Calculations on O4TaV [P2/c, monoclinic] (at a temperature of 300 K) with r2SCAN+U yield a lattice thermal conductivity along the a axis within a single 100 nm grain of 7.1 W m⁻¹ K⁻¹, a lattice thermal conductivity along the b axis within a single 100 nm grain of 5.5 W m⁻¹ K⁻¹ and a lattice contribution to the thermal conductivity along c within one grain of size 100 nm of 9.0 W m⁻¹ K⁻¹.
Calculations on B6FeO18Sr6Y [R-3, rhombohedral] (at a temperature of 300 K) with r2SCAN+U yield a lattice thermal conductivity along the a axis within a single 100 nm grain of 1.6 W m⁻¹ K⁻¹, a lattice thermal conductivity along the b axis within a single 100 nm grain of 1.6 W m⁻¹ K⁻¹ and a lattice contribution to the thermal conductivity along c within one grain of size 100 nm of 1.8 W m⁻¹ K⁻¹.
With r2SCAN+rVV10, we obtain for GeTe4Y4 [C2/m, monoclinic] (at a temperature of 600 K) a lattice thermal conductivity along the a axis within a single 100 nm grain of 1.2 W m⁻¹ K⁻¹, a lattice thermal conductivity along the b axis within a single 100 nm grain of 2.3 W m⁻¹ K⁻¹ and a lattice contribution to the thermal conductivity along c within one grain of size 100 nm of 1.3 W m⁻¹ K⁻¹.
Calculations on BiNiO6Ta [P4_2nm, tetragonal] (at a temperature of 300 K) with r2SCAN+U yield a lattice thermal conductivity along the a axis within a single 100 nm grain of 5.7 W m⁻¹ K⁻¹, a lattice thermal conductivity along the b axis within a single 100 nm grain of 5.7 W m⁻¹ K⁻¹ and a lattice contribution to the thermal conductivity along c within one grain of size 100 nm of 4.3 W m⁻¹ K⁻¹.
With r2SCAN+U, we obtain for MgNiFe4O8 [C2/m] (at 600 K) a lattice thermal conductivity along the a axis within a single 100 nm grain of 6.4 W m⁻¹ K⁻¹, a lattice thermal conductivity along the b axis within a single 100 nm grain of 7.1 W m⁻¹ K⁻¹ and a lattice contribution to the thermal conductivity along c within one grain of size 100 nm of 6.4 W m⁻¹ K⁻¹.
Calculations on green phase Y211 (at a temperature of 600 K) with r²SCAN yield a lattice thermal conductivity along the a axis within a single 100 nm grain of 1.8 W m⁻¹ K⁻¹, a lattice thermal conductivity along the b axis within a single 100 nm grain of 2.3 W m⁻¹ K⁻¹ and a lattice contribution to the thermal conductivity along c within one grain of size 100 nm of 1.6 W m⁻¹ K⁻¹.
Calculations on Au2F8Ni [P2_1/c, monoclinic] (at a temperature of 600 K) with r2SCAN+U yield a lattice thermal conductivity along the a axis within a single 100 nm grain of 1.3 W m⁻¹ K⁻¹, a lattice thermal conductivity along the b axis within a single 100 nm grain of 0.50 W m⁻¹ K⁻¹ and a lattice contribution to the thermal conductivity along c within one grain of size 100 nm of 1.1 W m⁻¹ K⁻¹.
Calculations on Na4OI2 [I4/mmm] (at 300 K) with r²SCAN yield a lattice thermal conductivity along the a axis within a single 100 nm grain of 1.2 W m⁻¹ K⁻¹, a lattice thermal conductivity along the b axis within a single 100 nm grain of 1.2 W m⁻¹ K⁻¹ and a lattice contribution to the thermal conductivity along c within one grain of size 100 nm of 0.61 W m⁻¹ K⁻¹.
With r²SCAN, we obtain for F6PdPt [R-3, rhombohedral] (at a temperature of 600 K) a lattice thermal conductivity along the a axis within a single 100 nm grain of 3.1 W m⁻¹ K⁻¹, a lattice thermal conductivity along the b axis within a single 100 nm grain of 3.1 W m⁻¹ K⁻¹ and a lattice contribution to the thermal conductivity along c within one grain of size 100 nm of 4.3 W m⁻¹ K⁻¹.
Calculations on As2CuSb [I-42d, tetragonal] (at a temperature of 300 K) with r2SCAN+rVV10 yield a lattice thermal conductivity along the a axis within a single 100 nm grain of 5.4 W m⁻¹ K⁻¹, a lattice thermal conductivity along the b axis within a single 100 nm grain of 5.4 W m⁻¹ K⁻¹ and a lattice contribution to the thermal conductivity along c within one grain of size 100 nm of 4.8 W m⁻¹ K⁻¹.
With r²SCAN, we obtain for CaSO4 [P6222] (at 600 K) a lattice thermal conductivity along the a axis within a single 100 nm grain of 1.2 W m⁻¹ K⁻¹ and a lattice thermal conductivity along the b axis within a single 100 nm grain of 1.2 W m⁻¹ K⁻¹.
Calculations on BeCe3CrS7 [P6_3, hexagonal] (at a temperature of 300 K) with r²SCAN yield a lattice thermal conductivity along the a axis within a single 100 nm grain of 1.2 W m⁻¹ K⁻¹, a lattice thermal conductivity along the b axis within a single 100 nm grain of 1.2 W m⁻¹ K⁻¹ and a lattice contribution to the thermal conductivity along c within one grain of size 100 nm of 2.5 W m⁻¹ K⁻¹.
Calculations on CrO6SbSn [P4_2nm, tetragonal] (at a temperature of 600 K) with r2SCAN+U yield a lattice thermal conductivity along the a axis within a single 100 nm grain of 8.8 W m⁻¹ K⁻¹, a lattice thermal conductivity along the b axis within a single 100 nm grain of 8.8 W m⁻¹ K⁻¹ and a lattice contribution to the thermal conductivity along c within one grain of size 100 nm of 9.1 W m⁻¹ K⁻¹.
With r²SCAN, we obtain for In6O12Te [R-3, rhombohedral] (at a temperature of 300 K) a lattice thermal conductivity along the a axis within a single 100 nm grain of 2.8 W m⁻¹ K⁻¹, a lattice thermal conductivity along the b axis within a single 100 nm grain of 2.8 W m⁻¹ K⁻¹ and a lattice contribution to the thermal conductivity along c within one grain of size 100 nm of 3.8 W m⁻¹ K⁻¹.
With r2SCAN+U, we obtain for F6InMoZn [P312, trigonal] (at a temperature of 300 K) a lattice thermal conductivity along the a axis within a single 100 nm grain of 1.1 W m⁻¹ K⁻¹, a lattice thermal conductivity along the b axis within a single 100 nm grain of 1.1 W m⁻¹ K⁻¹ and a lattice contribution to the thermal conductivity along c within one grain of size 100 nm of 0.46 W m⁻¹ K⁻¹.
Calculations on Cl2CoO2Sr2 [I4/mmm, tetragonal] (at a temperature of 600 K) with r2SCAN+U yield a lattice thermal conductivity along the a axis within a single 100 nm grain of 2.3 W m⁻¹ K⁻¹, a lattice thermal conductivity along the b axis within a single 100 nm grain of 2.3 W m⁻¹ K⁻¹ and a lattice contribution to the thermal conductivity along c within one grain of size 100 nm of 0.55 W m⁻¹ K⁻¹.